Zn2PtSi in P63/mmc by BEEF-vdW -> unit-cell volume (Z = 2) 125.9 Å³, volume per atom 15.74 Å³
W3Y2Si4 in P21/c by DFT (r2SCAN) -> unit-cell volume (18 atoms) 300.1 Å³
Li6S2Se in I4/mmm by OFR2 -> unit-cell volume 283.0 Å³, number of formula units Z 2
In2Na2GeS6 in Cc by r2SCAN+rVV10 -> unit-cell volume 1099 Å³, number of atoms in the cell 44
η-Hf3N2 in R-3m by OFR2 -> unit-cell volume (hexagonal axes) 204.1 Å³, number of formula units Z 3, volume per atom 13.60 Å³
Ga3Ru2Y2 in C2/m by GAM -> unit-cell volume 265.1 Å³, number of formula units Z 2
AuMgAs in P63mc by DFT (PBEsol) -> unit-cell volume (6 atoms) 115.1 Å³, volume per atom 19.18 Å³
α-KHF2 in I4/mcm by DFT (r2SCAN) -> unit-cell volume 213.3 Å³, number of atoms in the cell 16
Ti3HfSc6N8 in Cm by MACE-MPA-0 (machine-learned potential) -> unit-cell volume 441.5 Å³, number of formula units Z 2, volume per atom 12.26 Å³
AuAsTe in C2/c by PET-OMAD-S (machine-learned potential) (remark: doubtful: it relaxed to a cell whose proportions differ from the given one's by over 8%) -> unit-cell volume (24 atoms) 571.1 Å³, volume per atom 23.79 Å³
In8As7P in F-43m by r2SCAN+rVV10 -> unit-cell volume (64 atoms) 1777 Å³
La5Ga4Al in P4/mmm by DFT (r2SCAN) -> unit-cell volume 269.9 Å³, number of formula units Z 1
griceite (lithium fluoride) by DFT (PBEsol) -> unit-cell volume 64.02 Å³, number of formula units Z 4, volume per atom 8.003 Å³
calcium digermanide in I41/amd by DFT (r2SCAN) -> unit-cell volume (Z = 4) 274.6 Å³, volume per atom 22.88 Å³
Al2YGe2 in P-3m1 by DFT (LDA) -> unit-cell volume (Z = 1) 98.26 Å³
Rb2KAsF6 in Fm-3m by DFT (PBEsol) -> unit-cell volume (40 atoms) 749.4 Å³
Zn3AuCa in I4mm by DFT (PBEsol) -> unit-cell volume 188.3 Å³, number of formula units Z 2, volume per atom 18.83 Å³
B2 MoW in Pm-3m by DFT (PBE) -> unit-cell volume (2 atoms) 31.94 Å³, volume per atom 15.97 Å³
RhCr2B2 in Immm by DFT (r2SCAN) -> unit-cell volume 104.1 Å³, number of formula units Z 2
Pt3C in P6322 by vdW-DF2 -> unit-cell volume (8 atoms) 120.8 Å³
Al2RuCo in Fm-3m by DFT (r2SCAN) -> unit-cell volume 197.3 Å³, number of atoms in the cell 16, volume per atom 12.33 Å³
Nb2VB6 in R-3m by DFT (LDA) -> unit-cell volume (hexagonal axes, 27 atoms) 230.3 Å³
GaSc3O6 in R-3 by DFT (r2SCAN) -> unit-cell volume (hexagonal axes) 681.7 Å³, number of formula units Z 6
Sn3Se4Te2 in P3m1 by HSE06+D3(BJ) -> unit-cell volume (9 atoms) 237.3 Å³